First-principles data

Na5Mo2F13 (C2/m) by r²SCAN+U -> nearest-neighbour bond length d(Mo–F) 2.00 Å, nearest-neighbour bond length d(Na–F) 2.28 Å